CaC2 [Immm] by r2SCAN+rVV10 → unit-cell volume 125.2 Å³, number of formula units Z 4, volume per atom 10.43 Å³
W3Ta2MoB2P2 [Pm, No. 6] by DFT-PBEsol → cell volume 130.7 Å³, number of formula units Z 1, volume per atom 13.07 Å³
TaAu [P4/mmm, No. 123] by DFT (LDA) → unit cell volume 33.36 Å³, number of atoms in the cell 2
Rh6CoCuGa8 [I4/mmm] by MACE-MPA-0 (machine-learned potential) → cell volume 438.5 Å³, number of atoms in the cell 32, volume per atom 13.70 Å³
ordered ZnS0.4Se0.2Te0.4 [Cm, No. 8] by Stillinger-Weber (force field) → volume of the unit cell (20 atoms) 477.7 Å³
WC-type ZrTe by MACE-MPA-0 (machine-learned potential) → unit-cell volume 46.88 Å³, number of formula units Z 1
MnNi4 [Cmmm, No. 65] by r2SCAN+rVV10 → volume of the conventional unit cell (Z = 4) 218.4 Å³
fluorite-type CoSi2 by DFT-PBEsol → cell volume (Z = 4) 149.9 Å³